## copper hafnium vanadium oxide (CuHfVO<sub>5</sub>) (P1)
r²SCAN results
cell volume V: 848.8 Å³
number of atoms in the cell: 80

## ScP2S4I (P4/mmm)
r²SCAN results
cell volume V: 195.1 Å³
number of atoms in the cell: 8